monoclinic Mn2Pd6Ag (C2/m) by r²SCAN → bulk modulus B 153 GPa
monoclinic Cd2Ge2P3Sb (C2) by PET-OMat-S (machine-learned potential) → lowest zone-center optical phonon frequency (negative if imaginary) 55.49 cm⁻¹
orthorhombic MnCo3PtNi3 (Pmm2), Pd atom occupying a Pt lattice site (PdPt), site fraction 1/4 by DFT-LDA → density of states N(E) averaged over approximately E_F ± 0.4 eV 1.528 states/eV per atom, spin polarisation of the electronic states near the Fermi level -16.68 %, total spin magnetic moment of the cell 35.04 Bohr magnetons, max. atomic spin moment m_s 2.495 Bohr magnetons
trigonal AcO (P-3m1), (0001) surface by r²SCAN+rVV10 → specific surface energy 0.72 J/m2
cubic Sc2PdAg (Fm-3m) by r²SCAN → r2SCAN resistivity of a square wire of width 8 nm at room temperature 25.8 μΩ cm
tetragonal Sc4TiN4 (I4/m), (110) surface, top layer half a layer of Ti, then ScN by r²SCAN → specific surface energy 2.20 J/m2
tetragonal LaAu2GaSi (P4/nmm), neutral Ga antisite on the La site (GaLa), 40 atoms per supercell, pure elements as reference by HSE (remark: doubtful: it includes the strain energy of another functional's geometry) → formation energy 4.55 eV
FeRh4Zn2Sn (P4/mmm) by r²SCAN → ρ × λ (worst axis) 25.3 ×10⁻¹⁶ Ω m², current spin polarisation P 43 %
tetragonal NaInSb2 (P-421m) by r²SCAN+rVV10 → calculated density 4.48 g/cc, energy of cohesion 2.58 eV/atom
triclinic USe2I2 (P-1) by r²SCAN+rVV10 → magnetization M 0.00 μ_B/atom
orthorhombic LiSrAs (Pnma), (010) surface, slab thickness = 4.5 Å by PBEsol+D3 → conduction band minimum below the vacuum level 1.67 eV
orthorhombic Pb2Si (Imma) by DFT-LDA → density of states N(E) averaged over approximately E_F ± 0.2 eV 0.508 states/eV per atom
trigonal CaGe2 (P-3m1) by HSE06 + SOC → n_i(300 K) 2.9e+20 cm⁻³, n_i(600 K) 3.1e+20 cm⁻³, n_i(900 K) 3.5e+20 cm⁻³
rhombohedral K2TiSi3O9 (R3) by r²SCAN shifted to the HSE06 gap → photon energy hν at the 1 per micron onset of direct absorption 5.38 eV, calculated absorption onset energy minus bandgap 0.05 eV, photon energy hν at the 10 per micron onset of direct absorption 5.41 eV, direct absorption coefficient at 589 nm 0.00 per μm, limiting efficiency of a 0.5-micrometre-thick solar cell based on the direct absorption spectrum 0.0 %
orthorhombic SrPdGa2Si (Imm2) by r²SCAN → Pd 4d orbital occupancy per atom 9.3, normalized first moment of the occupied Pd 4d projected density of states about E_F -3.30 eV, Ga 4s orbital occupancy per atom 1.1, normalized first moment of the occupied Ga 4s projected density of states about E_F -6.91 eV, Ga 4p orbital occupancy per atom 2.4, normalized first moment of the occupied Ga 4p projected density of states about E_F -3.31 eV
Zn2SbAs3 (P21/c) by the learned potential PET-MAD, at its own relaxed structure and not DFT's → volume V after geometry optimisation with a machine-learned force field 25.08 Å^3/atom, MLIP formation energy (MLIP-relaxed structures) -0.194 eV/atom, formation energy with respect to competing phases, with relaxations and energies from the same ML interatomic potential -6 meV/atom
monoclinic Cs2Nb3O5Cl7 (C2/c) by r²SCAN+rVV10 → elastic modulus c46 -5.1 GPa
hexagonal ScIrNiGa (P63mc) by GGA-PBEsol → density of states N(E) averaged over approximately E_F ± 0.2 eV 0.585 states/eV per atom
orthorhombic BaAl2Si3O4N4 (Cmc21) by r²SCAN → hull distance 0.0 meV/atom, energy of cohesion 6.15 eV/atom, calculated density 3.57 g/cc
amorphous Zn62In20Ga13Sn5 oxide by r²SCAN+rVV10 (remark: a learned potential made the glass) → glass-limit thermal conductivity at room temperature from Cahill's formula 0.94 W/m-K, high-temperature limit of the Cahill-Pohl minimum thermal conductivity 1.1 W/m-K, P-wave velocity V_P 5.08 km s⁻¹, shear-wave velocity V_S 2.55 km s⁻¹
rock-salt HoN by HSE → Seebeck coefficient at zero doping and T = 600 K -288 μV K⁻¹, Seebeck coefficient at zero doping and T = 900 K -199 μV K⁻¹
monoclinic AgHgPS4 (Pc), (10-1) surface, top layer S, then 2 S, from the bulk band edges by HSE → conduction band minimum below the vacuum level 4.38 eV
tetragonal Y2IrAu3Al4 (P-4m2) by r²SCAN → reflectance at a wavelength of 450 nm 44 %, reflectance at a wavelength of 550 nm 48 %, reflectance at a wavelength of 633 nm 58 %, reflectance at a wavelength of 650 nm 59 %
Ba2PtZrO6 (Fm-3m), holes by r²SCAN + SOC → Seebeck coefficient (1e+18 cm⁻³ doping, 900 K) 815 μV K⁻¹, Seebeck coefficient (1e+19 cm⁻³ doping, 900 K) 616 μV K⁻¹, Seebeck coefficient (1e+20 cm⁻³ doping, 900 K) 418 μV K⁻¹, Seebeck coefficient (1e+21 cm⁻³ doping, 900 K) 221 μV K⁻¹